{"compound": "C4H20N18O2", "space_group": "P-1", "method": "r2SCAN+rVV10", "nitrogen 2p occupation number per atom": 3.6, "band center ε_2p − E_VBM of occupied N states [eV]": -4.43}
{"compound": "K2BiF8", "space_group": "C2/m", "method": "r²SCAN", "potassium 3p occupation number per atom": 6.0, "band center ε_3p − E_VBM of occupied K states [eV]": -9.71, "bismuth 6s occupation number per atom": 0.9, "band center ε_6s − E_VBM of occupied Bi states [eV]": -8.88, "bismuth 6p occupation number per atom": 0.8, "band center ε_6p − E_VBM of occupied Bi states [eV]": -4.53}
{"compound": "Sr6As3N", "space_group": "P21/c", "method": "r2SCAN+rVV10", "arsenic 4s occupation number per atom": 1.8, "band center ε_4s − E_VBM of occupied As states [eV]": -9.05, "arsenic 4p occupation number per atom": 4.9, "band center ε_4p − E_VBM of occupied As states [eV]": -0.98, "nitrogen 2p occupation number per atom": 4.9, "band center ε_2p − E_VBM of occupied N states [eV]": -0.90}
{"compound": "Zr3Cu4Ge2", "space_group": "P-62m", "method": "r²SCAN", "zirconium 4d occupation number per atom": 3.2, "DOS-weighted average of E − EF over occupied Zr 4d states [eV]": -2.44, "copper 3d occupation number per atom": 9.7, "DOS-weighted average of E − EF over occupied Cu 3d states [eV]": -3.39, "germanium 4s occupation number per atom": 1.4, "DOS-weighted average of E − EF over occupied Ge 4s states [eV]": -9.48}
{"compound": "Na4Bi3InTe8", "space_group": "R-3m", "method": "r2SCAN+rVV10", "bismuth 6s occupation number per atom": 2.0, "band center ε_6s − E_VBM of occupied Bi states [eV]": -10.23, "bismuth 6p occupation number per atom": 2.5, "indium 5s occupation number per atom": 1.1, "band center ε_5s − E_VBM of occupied In states [eV]": -5.30, "indium 5p occupation number per atom": 1.7}
{"compound": "VRh3Al2", "space_group": "P4/mmm", "method": "r²SCAN", "vanadium 3d occupation number per atom": 3.7, "DOS-weighted average of E − EF over occupied V 3d states [eV]": -2.11, "rhodium 4d occupation number per atom": 8.4, "DOS-weighted average of E − EF over occupied Rh 4d states [eV]": -3.29, "aluminum 3p occupation number per atom": 2.1, "DOS-weighted average of E − EF over occupied Al 3p states [eV]": -4.49}
{"compound": "BaCa2Zn6", "space_group": "P6/mmm", "method": "r²SCAN", "barium 5p occupation number per atom": 6.0, "DOS-weighted average of E − EF over occupied Ba 5p states [eV]": -13.58, "zinc 3d occupation number per atom": 10, "DOS-weighted average of E − EF over occupied Zn 3d states [eV]": -7.34}
{"compound": "Pd6CuSb", "space_group": "P4/mmm", "method": "r²SCAN", "palladium 4d occupation number per atom": 9.4, "DOS-weighted average of E − EF over occupied Pd 4d states [eV]": -2.66, "copper 3d occupation number per atom": 9.8, "DOS-weighted average of E − EF over occupied Cu 3d states [eV]": -2.04, "antimony 5s occupation number per atom": 1.6, "DOS-weighted average of E − EF over occupied Sb 5s states [eV]": -9.96}
{"compound": "YAg5Al2", "space_group": "Immm", "method": "r²SCAN", "yttrium 4d occupation number per atom": 2.1, "DOS-weighted average of E − EF over occupied Y 4d states [eV]": -1.98, "silver 4d occupation number per atom": 9.8, "DOS-weighted average of E − EF over occupied Ag 4d states [eV]": -5.23, "aluminum 3p occupation number per atom": 2.6, "DOS-weighted average of E − EF over occupied Al 3p states [eV]": -2.97}
{"compound": "Ru3PtAl4", "space_group": "R-3m", "method": "r²SCAN", "ruthenium 4d occupation number per atom": 7.7, "DOS-weighted average of E − EF over occupied Ru 4d states [eV]": -2.14, "platinum 5d occupation number per atom": 9.0, "DOS-weighted average of E − EF over occupied Pt 5d states [eV]": -4.24, "aluminum 3p occupation number per atom": 2.0, "DOS-weighted average of E − EF over occupied Al 3p states [eV]": -4.06}
{"compound": "SrIr2Si2", "space_group": "Fddd", "method": "r²SCAN", "iridium 5d occupation number per atom": 8.2, "DOS-weighted average of E − EF over occupied Ir 5d states [eV]": -3.88, "silicon 3p occupation number per atom": 2.9, "DOS-weighted average of E − EF over occupied Si 3p states [eV]": -4.34}
{"compound": "La2Zn5Al3", "space_group": "Ibam", "method": "r²SCAN", "aluminum 3p occupation number per atom": 2.9, "DOS-weighted average of E − EF over occupied Al 3p states [eV]": -2.48}
{"compound": "GaAlTe2", "space_group": "P-6m2", "method": "r2SCAN+rVV10", "tellurium 5p occupation number per atom": 4.2, "band center ε_5p − E_VBM of occupied Te states [eV]": -3.10}
{"compound": "MnRhPt14", "space_group": "Amm2", "method": "r²SCAN", "manganese 3d occupation number per atom": 5.5, "DOS-weighted average of E − EF over occupied Mn 3d states [eV]": -2.84, "rhodium 4d occupation number per atom": 8.2, "DOS-weighted average of E − EF over occupied Rh 4d states [eV]": -2.72, "platinum 5d occupation number per atom": 8.9, "DOS-weighted average of E − EF over occupied Pt 5d states [eV]": -3.44}
{"compound": "LiMg3Rh2", "space_group": "P-3m1", "method": "r²SCAN", "rhodium 4d occupation number per atom": 9.0, "DOS-weighted average of E − EF over occupied Rh 4d states [eV]": -1.83}
{"compound": "Ag2HgGeSe2S2", "space_group": "Fmm2", "method": "r2SCAN+rVV10", "germanium 4p occupation number per atom": 2.2, "selenium 4p occupation number per atom": 4.7, "band center ε_4p − E_VBM of occupied Se states [eV]": -2.92, "sulfur 3p occupation number per atom": 4.8, "band center ε_3p − E_VBM of occupied S states [eV]": -3.38}
{"compound": "Er6Co2Ga", "space_group": "Immm", "method": "r²SCAN", "erbium 5d occupation number per atom": 2.1, "DOS-weighted average of E − EF over occupied Er 5d states [eV]": -1.61, "cobalt 3d occupation number per atom": 7.9, "DOS-weighted average of E − EF over occupied Co 3d states [eV]": -1.79, "gallium 4s occupation number per atom": 1.2, "DOS-weighted average of E − EF over occupied Ga 4s states [eV]": -6.23}
{"compound": "Fr2AmTe3O12", "space_group": "R-3m", "method": "r²SCAN", "tellurium 5p occupation number per atom": 1.3, "band center ε_5p − E_VBM of occupied Te states [eV]": -6.40, "oxygen 2p occupation number per atom": 5.0, "band center ε_2p − E_VBM of occupied O states [eV]": -3.07}
{"compound": "Y5ZrRh6", "space_group": "Immm", "method": "r²SCAN", "yttrium 4d occupation number per atom": 2.0, "DOS-weighted average of E − EF over occupied Y 4d states [eV]": -2.66, "zirconium 4d occupation number per atom": 2.8, "DOS-weighted average of E − EF over occupied Zr 4d states [eV]": -2.88, "rhodium 4d occupation number per atom": 8.4, "DOS-weighted average of E − EF over occupied Rh 4d states [eV]": -2.64}
{"compound": "Heusler Co2FeSn", "space_group": "Fm-3m", "method": "r²SCAN", "tin 5p occupation number per atom": 3.3, "DOS-weighted average of E − EF over occupied Sn 5p states [eV]": -4.57}
{"compound": "C6H10NNaO9S", "space_group": "P-1", "method": "r2SCAN+rVV10", "hydrogen 1s occupation number per atom": 0.5, "band center ε_1s − E_VBM of occupied H states [eV]": -6.34, "sulfur 3p occupation number per atom": 1.5, "band center ε_3p − E_VBM of occupied S states [eV]": -6.67}
{"compound": "LaPt3S4", "space_group": "Pm-3n", "method": "r²SCAN", "lanthanum 5d occupation number per atom": 1.9, "lanthanum 4f occupation number per atom": 0.3, "DOS-weighted average of E − EF over occupied La 4f states [eV]": -2.76, "platinum 5d occupation number per atom": 8.8, "DOS-weighted average of E − EF over occupied Pt 5d states [eV]": -3.52, "sulfur 3p occupation number per atom": 4.4}
{"compound": "Rb2AgCl7", "space_group": "C2/m", "method": "r2SCAN+rVV10", "rubidium 4p occupation number per atom": 6.0, "band center ε_4p − E_VBM of occupied Rb states [eV]": -8.83, "silver 4d occupation number per atom": 9.3, "band center ε_4d − E_VBM of occupied Ag states [eV]": -4.18, "chlorine 3p occupation number per atom": 5.4, "band center ε_3p − E_VBM of occupied Cl states [eV]": -1.74}
{"compound": "Sc4RuPd2Sn", "space_group": "R-3m", "method": "r²SCAN", "scandium 3d occupation number per atom": 1.8, "DOS-weighted average of E − EF over occupied Sc 3d states [eV]": -2.26, "ruthenium 4d occupation number per atom": 7.6, "DOS-weighted average of E − EF over occupied Ru 4d states [eV]": -2.09, "palladium 4d occupation number per atom": 9.3, "DOS-weighted average of E − EF over occupied Pd 4d states [eV]": -3.53}